Computed values

SrRh4P2 (strontium rhodium phosphide) [P42/mnm, no. 136]
functional: r²SCAN
formation energy relative to the convex hull: 70 meV atom⁻¹
cohesive energy (E_coh): 5.13 eV/atom
electronic DOS g(E_F): 0.48 per eV per atom
unrenormalized Sommerfeld coefficient γ_0: 7.98 mJ/(mol K²)
theoretical density: 8.56 g/cm³

Ni3Pt3Sn2 intermetallic [Pmmm, no. 47]
functional: r²SCAN
formation energy relative to the convex hull: 53 meV atom⁻¹
cohesive energy (E_coh): 4.99 eV/atom
electronic DOS g(E_F): 0.33 per eV per atom
unrenormalized Sommerfeld coefficient γ_0: 6.24 mJ/(mol K²)
theoretical density: 14.23 g/cm³
ΔE_f with SOC: -0.277 eV/atom

CaCoC2 (calcium cobalt carbide) [Cc, no. 9]
functional: r²SCAN
formation energy relative to the convex hull: 62 meV atom⁻¹
cohesive energy (E_coh): 5.62 eV/atom
electronic DOS g(E_F): 0.07 per eV per atom
unrenormalized Sommerfeld coefficient γ_0: 0.64 mJ/(mol K²)
theoretical density: 4.09 g/cm³

MgNbAl4 intermetallic [F-43m, no. 216]
functional: PBEsol+DMFT
γ: 10.722 mJ/(mol K²)

CsH2PO2 [Pnma]
functional: r²SCAN
heat capacity C_v at 50 K: 46.8 J/(mol K)
heat capacity C_v at 100 K: 65.4 J/(mol K)
heat capacity C_v at 200 K: 77.4 J/(mol K)
heat capacity C_v at 298 K: 88.2 J/(mol K)
heat capacity C_v at 600 K: 114.6 J/(mol K)
heat capacity C_v at 1000 K: 131.4 J/(mol K)

BeCu4S5 (beryllium copper sulfide) [R3m, no. 160], (11-20)-plane biaxial strain: +1%, cell clamped out of plane
functional: PBEsol+DMFT
γ: 14.98 mJ/(mol K²)

Ag2PS5 [Cm, no. 8]
functional: r²SCAN+rVV10
formation energy relative to the convex hull: 106 meV atom⁻¹
cohesive energy (E_coh): 3.26 eV/atom
electronic DOS g(E_F): 0.33 per eV per atom
unrenormalized Sommerfeld coefficient γ_0: 6.24 mJ/(mol K²)
theoretical density: 3.85 g/cm³

Ti4Fe5Ga [P4/mmm], (110) surface, 4.1 Å film
functional: PBEsol+DMFT
γ: 102.6 mJ/(mol K²)

La2RhAu3Zn4 intermetallic [P-4m2, no. 115]
functional: r²SCAN
formation energy relative to the convex hull: 50 meV atom⁻¹
cohesive energy (E_coh): 3.55 eV/atom
electronic DOS g(E_F): 0.53 per eV per atom
unrenormalized Sommerfeld coefficient γ_0: 12.4 mJ/(mol K²)
theoretical density: 10.24 g/cm³
ΔE_f with SOC: -0.622 eV/atom

KSrMn2Br8 (potassium strontium manganese bromide) [P-3, no. 147]
functional: r²SCAN+U+rVV10
formation energy relative to the convex hull: 152 meV atom⁻¹
electronic DOS g(E_F): 0.80 per eV per atom
unrenormalized Sommerfeld coefficient γ_0: 22.7 mJ/(mol K²)
theoretical density: 3.57 g/cm³

ScNiGa intermetallic [Imma, no. 74]
functional: PBEsol+DMFT
γ: 4.614 mJ/(mol K²)

La2MnGa10 intermetallic [I4/mmm, no. 139]
functional: r²SCAN
formation energy relative to the convex hull: 12 meV atom⁻¹
cohesive energy (E_coh): 3.50 eV/atom
electronic DOS g(E_F): 0.28 per eV per atom
unrenormalized Sommerfeld coefficient γ_0: 8.6 mJ/(mol K²)
theoretical density: 6.75 g/cm³

TaZn2 Laves phase
functional: r²SCAN
formation energy relative to the convex hull: 0.0 meV atom⁻¹
cohesive energy (E_coh): 3.79 eV/atom
electronic DOS g(E_F): 0.30 per eV per atom
unrenormalized Sommerfeld coefficient γ_0: 2.10 mJ/(mol K²)
theoretical density: 11.86 g/cm³
ΔE_f with SOC: -0.160 eV/atom

HfZr3Zn2 intermetallic [P4/mmm, no. 123]
functional: r²SCAN
formation energy relative to the convex hull: 28 meV atom⁻¹
cohesive energy (E_coh): 4.59 eV/atom
electronic DOS g(E_F): 0.79 per eV per atom
unrenormalized Sommerfeld coefficient γ_0: 11.16 mJ/(mol K²)
theoretical density: 8.07 g/cm³
ΔE_f with SOC: -0.197 eV/atom

La4GeSbSe2 [P2/m]
functional: r²SCAN+rVV10
formation energy relative to the convex hull: 28 meV atom⁻¹
cohesive energy (E_coh): 5.44 eV/atom
electronic DOS g(E_F): 0.29 per eV per atom
unrenormalized Sommerfeld coefficient γ_0: 5.44 mJ/(mol K²)
theoretical density: 6.15 g/cm³
ΔE_f with SOC: -1.799 eV/atom

YScNi2 intermetallic [P4/mmm, no. 123]
functional: r²SCAN
formation energy relative to the convex hull: 45 meV atom⁻¹
cohesive energy (E_coh): 4.74 eV/atom
electronic DOS g(E_F): 0.66 per eV per atom
unrenormalized Sommerfeld coefficient γ_0: 6.20 mJ/(mol K²)
theoretical density: 6.03 g/cm³

TiGaAl [P4/nmm]
functional: PBEsol+DMFT
γ: 5.067 mJ/(mol K²)

Co8Ge [I4/mmm]
functional: r²SCAN
formation energy relative to the convex hull: 48 meV atom⁻¹
cohesive energy (E_coh): 4.61 eV/atom
electronic DOS g(E_F): 0.63 per eV per atom
unrenormalized Sommerfeld coefficient γ_0: 13.32 mJ/(mol K²)
theoretical density: 9.00 g/cm³

Pd4Si (palladium silicide) [Cmmm, no. 65]
functional: r²SCAN
formation energy relative to the convex hull: 20 meV atom⁻¹
cohesive energy (E_coh): 4.69 eV/atom
electronic DOS g(E_F): 0.37 per eV per atom
unrenormalized Sommerfeld coefficient γ_0: 4.30 mJ/(mol K²)
theoretical density: 9.95 g/cm³
lab value: Pd4Si (amorphous): Sommerfeld coefficient = 1.55 ×10⁻⁴ k_B/K per atom (specific heat), density = 10.3 g/cm³ (298 K)

Sr2Ni3 intermetallic [P-3m1, no. 164], (10-10) surface, film 10.5 angstroms in thickness
functional: PBEsol+DMFT
γ: 30.785 mJ/(mol K²)

Ag2FeGaO4 [P-3m1]
functional: r²SCAN+U
50 K vibrational entropy: 16.0 J/(mol K)
100 K vibrational entropy: 52.0 J/(mol K)
200 K vibrational entropy: 122.4 J/(mol K)
298 K vibrational entropy: 180.8 J/(mol K)
600 K vibrational entropy: 304.0 J/(mol K)
1000 K vibrational entropy: 401.6 J/(mol K)

CaMgAu2Zn2 intermetallic [P-3m1, no. 164]
functional: r²SCAN
formation energy relative to the convex hull: 0.0 meV atom⁻¹
cohesive energy (E_coh): 2.82 eV/atom
electronic DOS g(E_F): 0.37 per eV per atom
unrenormalized Sommerfeld coefficient γ_0: 5.28 mJ/(mol K²)
theoretical density: 8.35 g/cm³
ΔE_f with SOC: -0.571 eV/atom

TaCoIrAl intermetallic [Pmmm, no. 47]
functional: PBEsol+DMFT
γ: 13.780 mJ/(mol K²)

Ca2HoTaO6 (calcium holmium tantalum oxide) [P21/c, no. 14]
functional: r²SCAN
heat capacity C_v at 50 K: 34 J/(mol K)
heat capacity C_v at 100 K: 90 J/(mol K)
heat capacity C_v at 200 K: 164 J/(mol K)
heat capacity C_v at 298 K: 200 J/(mol K)
heat capacity C_v at 600 K: 234 J/(mol K)
heat capacity C_v at 1000 K: 244 J/(mol K)